tetragonal CaMgFeGa2 in P4/mmm by PBEsol (remark: not the ground state; doubtful) → volume of the conventional unit cell 98.37 Å³, number of formula units Z 1
triclinic PbAlF7 in P-1 by r²SCAN → volume of the conventional unit cell 212.2 Å³, number of formula units Z 2, volume per atom 11.79 Å³
In2Ga2AlP5 in R3m by MACE-MPA-0 (machine-learned potential) → volume of the conventional unit cell (hexagonal axes) 694.3 Å³, number of atoms in the cell 30
Ga3Al2As2P3 in Cm by LDA → volume of the conventional unit cell 415.1 Å³, number of atoms in the cell 20
tetragonal Mn4Ni4H in I4/mmm by r²SCAN → volume of the conventional unit cell (18 atoms) 203.4 Å³, volume per atom 11.30 Å³
barium chlorapatite (Ba5(PO4)3Cl) by HSE06 → volume of the conventional unit cell (42 atoms) 707.7 Å³
tetragonal sodium zinc antimonide in P4/nmm by r²SCAN → volume of the conventional unit cell (6 atoms) 145.4 Å³
trigonal Rb2Sc6Se9 in P-31m by r²SCAN → volume of the conventional unit cell 446.6 Å³, number of formula units Z 1
monoclinic Pb2Cu2Cr2TeS5 in Pm by PBEsol → volume of the conventional unit cell 235.7 Å³, number of formula units Z 1
orthorhombic IrCu2Al3 in Fmm2 by r²SCAN → volume of the conventional unit cell (Z = 4) 328.7 Å³
monoclinic LaCF in C2/m by r2SCAN+rVV10 → volume of the conventional unit cell (Z = 4) 196.4 Å³
rhombohedral Ba2PbCeO6 in R-3 by r2SCAN+rVV10 → volume of the conventional unit cell (hexagonal axes, Z = 3) 488.1 Å³
Zr3Sc3Ru2Pt4 in I4/mmm by HISS → volume of the conventional unit cell 423.9 Å³, number of atoms in the cell 24, volume per atom 17.66 Å³
monoclinic K2Li2PbO4 in C2/m by LDA → volume of the conventional unit cell 233.4 Å³, number of atoms in the cell 18
tetragonal SrTiAsF in P4/nmm by r2SCAN+U → volume of the conventional unit cell (8 atoms) 161.9 Å³, volume per atom 20.24 Å³
tetragonal potassium borohydride in P4_2/nmc by optB88-vdW → volume of the conventional unit cell 140.5 Å³, number of atoms in the cell 12, volume per atom 11.71 Å³
rhombohedral CdZnS2 in R3m by r²SCAN → volume of the conventional unit cell (hexagonal axes) 536.9 Å³, number of atoms in the cell 24, volume per atom 22.37 Å³
NiAs-type nickel bismuthide by TPSS → volume of the conventional unit cell 76.99 Å³, number of atoms in the cell 4, volume per atom 19.25 Å³
Hf5Si3 in P63/mcm by PBEsol → volume of the conventional unit cell (16 atoms) 288.0 Å³
aluminum antimonide by revPBE+D3(BJ) → volume of the conventional unit cell 227.2 Å³, number of atoms in the cell 8
HfWTi2O8 in Pm by vdW-DF-C09 → volume of the conventional unit cell 133.8 Å³, number of atoms in the cell 12, volume per atom 11.15 Å³
rhombohedral GeCr2SiTe6 in R3 by rVV10 → volume of the conventional unit cell (hexagonal axes) 861.5 Å³, number of formula units Z 3, volume per atom 28.72 Å³
hexagonal NaTaW2S6 in P-62m by r²SCAN → volume of the conventional unit cell (Z = 1) 204.0 Å³
cubic AgPo2 in Pa-3 by r²SCAN → volume of the conventional unit cell 373.4 Å³, number of formula units Z 4